We ran PBEsol on monoclinic Sr4O2IBr3 in Cm and found that its transverse acoustic velocity v_T in polycrystalline form is 1.496 km s⁻¹ and its Debye temperature (elastic) is 166.0 K.
When orthorhombic NaMgVO4 in Cmcm is calculated with PBEsol, the transverse acoustic velocity v_T in polycrystalline form is 3.741 km s⁻¹ and the Debye temperature (elastic) is 544.5 K.
We ran r2SCAN on orthorhombic La4RuCuAu2 in Pmm2 and found that its transverse acoustic velocity v_T in polycrystalline form is 1.416 km s⁻¹ and its Debye temperature (elastic) is 160.1 K.
When Ni4Al3Ge in Im-3m is calculated with LDA, the transverse acoustic velocity v_T in polycrystalline form is 3.160 km s⁻¹ and the Debye temperature (elastic) is 467.8 K.
When Sc4InGaN6 in C2/m is calculated with PBEsol, the transverse acoustic velocity v_T in polycrystalline form is 4.792 km s⁻¹ and the Debye temperature (elastic) is 708.8 K.
When tetragonal Nb2MnPd9 in P4/mmm is calculated with r2SCAN, the transverse acoustic velocity v_T in polycrystalline form is 2.817 km s⁻¹ and the Debye temperature (elastic) is 378.4 K.
When BaCaSn3O8 in Cm is calculated with PBEsol, the transverse acoustic velocity v_T in polycrystalline form is 2.666 km s⁻¹ and the Debye temperature (elastic) is 361.3 K.
We ran r2SCAN on Ir2Ni in Immm and found that its transverse acoustic velocity v_T in polycrystalline form is 2.982 km s⁻¹ and its Debye temperature (elastic) is 419.7 K.
When monoclinic CsKPdI2Cl2 in P2/m is calculated with HISS, the transverse acoustic velocity v_T in polycrystalline form is 1.226 km s⁻¹ and the Debye temperature (elastic) is 120.3 K.
We ran PBEsol on monoclinic Cd2Al2SiGeO8F2 in C2 and found that its transverse acoustic velocity v_T in polycrystalline form is 3.193 km s⁻¹ and its Debye temperature (elastic) is 479.8 K.
When tetragonal MnRu2PtNi4 in P4/mmm (using the MnCo2PtNi4 cell parameters) is calculated with PBEsol, the transverse acoustic velocity v_T in polycrystalline form is 3.352 km s⁻¹ and the Debye temperature (elastic) is 498.5 K.
When triclinic NbV3O10 in P1 is calculated with SevenNet-0+D3(BJ) (machine-learned potential), the transverse acoustic velocity v_T in polycrystalline form is 3.300 km s⁻¹ and the Debye temperature (elastic) is 493.8 K.